## Sn3SbTe2 [I4mm]
r2SCAN+rVV10 results
number of electrons in occupied 5s states per Sn atom: 1.8
mean energy of the filled tin 5s states measured from the Fermi level: -6.50 eV
number of electrons in occupied 5p states per Sn atom: 2.1
number of electrons in occupied 5s states per Sb atom: 1.7
mean energy of the filled antimony 5s states measured from the Fermi level: -9.18 eV
number of electrons in occupied 5p states per Sb atom: 3.4

## YRhIrSi2 [I-4m2]
r2SCAN results
number of electrons in occupied 4d states per Y atom: 2.1
mean energy of the filled yttrium 4d states measured from the Fermi level: -3.08 eV
number of electrons in occupied 4d states per Rh atom: 8.4
mean energy of the filled rhodium 4d states measured from the Fermi level: -3.56 eV
number of electrons in occupied 5d states per Ir atom: 8.1
mean energy of the filled iridium 5d states measured from the Fermi level: -3.79 eV